DFT results

## Sc$_2$CeRb$_3$Te$_6$ (No. 12)
r²SCAN+rVV10 results
electron density of states mass: 1.4 m_e
effective density of conduction states at 300 K: 4.2e+19 per cm³
distance to the next conduction band of its spin: 0.02 eV
distance to the conduction bottom of the other spin: 0.04 eV
hole density of states mass: 19 m_e
effective density of valence states at 300 K: 2e+21 per cm³

## NbCaO$_3$ (No. 62)
r2SCAN meta-GGA results
shear modulus: 82 GPa
Young's modulus: 214 GPa

## MgGe(PO4)2 (C2/m)
r2SCAN meta-GGA results
rms displacement at 298 K (Mg, a): 0.076 Å
rms displacement at 298 K (Mg, b): 0.108 Å
rms displacement at 298 K (Mg, c): 0.080 Å
rms displacement at 298 K (Ge, a): 0.056 Å
rms displacement at 298 K (Ge, b): 0.059 Å
rms displacement at 298 K (Ge, c): 0.060 Å

## AmI$_2$ (No. 14), point defect Se$_\text{I}$ (3-fold site), 1 in every 16 substituted
r2SCAN meta-GGA results
net spin moment of the cell: 55 μB
largest spin moment on one atom: 6.702 μB

## KCdPdCl6 (C2)
r²SCAN+rVV10 results
distance to the next valence band of its spin: 0.89 eV

## ordered Sn$_{0.5}$Ge$_{0.5}$O$_2$ (No. 65), point defect F$_\text{O}$, Wyckoff site 4i, x = 0, y = 0.32, z = 0
HSE06 hybrid DFT results
transition level above valence band (+1/0): 2.95 eV
transition level below conduction band (+1/0): 0.02 eV

## Ta$_2$P$_3$ (No. 187)
MACE-MPA-0 (machine-learned potential) results
lowest optical phonon at the zone centre (negative if imaginary): 76.48 cm⁻¹

## SrPt2 (Fd-3m)
PBEsol + spin-orbit coupling results
electron phonon coupling lambda: 0.45
three lowest branches share of lambda: 26 %
superconducting temperature: 0.50 K
superconducting temperature anisotropic: 0.60 K
superconducting temperature by McMillan's formula: 0.55 K
superconducting temperature by Allen and Dynes formula: 0.56 K
measured: superconducting temperature 0.7 K (C15)

## SbTeSe$_3$ (No. 11), under 6 GPa
DFT (PBEsol) results
volume: 23.8 Å³ per atom

## ReMo$_8$Sc$_{15}$O$_{48}$ (No. 42)
HSEsol results
formation energy: -2.89 eV per atom

## In$_3$BAs$_4$ (No. 8)
DFT (PBEsol) results
volume: 23.9 Å³ per atom

## ZrSiS/single-layer TiS$_3$ contact
r²SCAN+rVV10 with HSE06 band edges results
remark: this method failed a lab check: a barrier's change between two contacts, against spectra
electron barrier: 0.324 eV
hole barrier: 0.791 eV

## orthorhombic K$_2$Cd$_2$S$_3$O$_{12}$
HSE06 hybrid DFT results
calculated band gap: 5.90 eV

## Rb2NaLiBr4 (P4mm)
PET-MAD-S 1.6 (machine-learned potential) results
formation energy: -1.94 eV per atom

## ZnNd$_2$BaS$_5$ (No. 140)
r2SCAN meta-GGA results
distance to the next valence band: 0.41 eV

## In4SSe (C2/m), -1% biaxial strain in the (001) plane
HSE06 hybrid DFT results
calculated band gap: 0.00 eV